{"compound": "Mn₇O₁₂", "space_group": "#204", "method": "r2SCAN+U", "nearest-neighbour Mn–O distance [Å]": 1.91}
{"compound": "AgAu₅Al₄", "space_group": "#71", "method": "r²SCAN", "calculated band gap with SOC [eV]": 0.00}
{"compound": "K6TeBr4", "space_group": "Cmcm", "method": "r2SCAN+rVV10", "formation energy from the elements [eV/atom]": -1.7}
{"compound": "BaAlBi₂", "space_group": "#129", "method": "r2SCAN+rVV10", "volume-normalized absorption cross section of a small nanosphere in water (400–700 nm) [μm²/μm³]": 16, "volume-normalized absorption cross section of a small nanosphere in water (700–1350 nm) [μm²/μm³]": 10}
{"compound": "NaTcPO5", "space_group": "P321", "method": "HSE06", "volume [Å^3/atom]": 13}
{"compound": "Ba2GeAs2", "space_group": "P21/c", "system": "holes", "method": "HSE06 + spin-orbit coupling", "largest ratio of power factor to scattering time at 300 K with a thermopower of at least 100 μV/K in magnitude [×10¹⁰ W/(m K² s)]": 4.6}
{"compound": "SrMgAu₁₀", "space_group": "#47", "method": "r²SCAN", "total DOS at the Fermi energy calculated with SOC [per eV per atom]": 0.27}
{"compound": "CuN3", "space_group": "I41/amd", "system": "electrons", "method": "HSE06 + spin-orbit coupling", "Seebeck coefficient at 600 K and a carrier concentration of 1e+18 cm⁻³ [uV/K]": -551, "Seebeck coefficient at 600 K and a carrier concentration of 1e+19 cm⁻³ [uV/K]": -359, "Seebeck coefficient at 600 K and a carrier concentration of 1e+20 cm⁻³ [uV/K]": -203, "Seebeck coefficient at 600 K and a carrier concentration of 1e+21 cm⁻³ [uV/K]": -111}
{"compound": "MgSn₂Sb₂", "space_group": "#164", "method": "r2SCAN+rVV10", "density [g/cm3]": 6.00, "E_hull (compound itself excluded from the hull) [meV atom⁻¹]": 22, "E_coh [eV/atom]": 3.02, "N(EF) [per eV per atom]": 0.21}
{"compound": "Rb2OsBr6", "space_group": "I4/mmm", "method": "r2SCAN+rVV10", "net spin moment [μB/atom]": 0.0}
{"compound": "Sr₂Ir₃Sn", "space_group": "#166", "method": "r²SCAN", "orbital-resolved DOS at EF for Sr 4d (eV⁻¹ per Sr atom)": 0.16, "orbital-resolved DOS at EF for Ir 5d (eV⁻¹ per Ir atom)": 0.85, "orbital-resolved DOS at EF for Sn 5s (eV⁻¹ per Sn atom)": 0.079, "orbital-resolved DOS at EF for Sn 5p (eV⁻¹ per Sn atom)": 0.28}
{"compound": "MgZn2S3", "space_group": "P31m", "method": "PET-OMAD-S+D3(BJ) (machine-learned potential)", "volume [Å^3/atom]": 20}
{"compound": "Gd2ZrO5", "space_group": "P21/c", "method": "HSE06", "volume [Å^3/atom]": 14}
{"compound": "monolayer SnSe2 on W(100)", "method": "r2SCAN+rVV10", "remark": "the sheet didn't stay whole", "unrelaxed work of adhesion [J/m²]": 6.019, "height of the monolayer above the substrate surface [Å]": 1.72, "work function Φ of the contact [eV]": 4.196, "E_vac(with sheet) − E_vac(without sheet) [eV]": 1.130}
{"compound": "Li₇TaO₆", "space_group": "#146", "method": "r²SCAN", "pressure coefficient of the band gap dE_g/dP [meV/GPa]": 13.3, "calculated band gap volume deformation potential [eV]": -1.37, "calculated hydrostatic deformation potential of the lowest direct gap (dE/d ln V) [eV]": -2.28, "modulus of hydrostatic compression [GPa]": 103}
{"compound": "K₃H₂Cl", "space_group": "#164", "method": "r2SCAN + spin-orbit coupling", "spin-splitting energy ΔE (VB) [meV]": 0.00, "spin-splitting parameter α of the valence band [eV Å]": 0.00, "conduction-band spin splitting [meV]": 0.00, "spin-splitting coefficient α for conduction electrons [eV Å]": 0.00}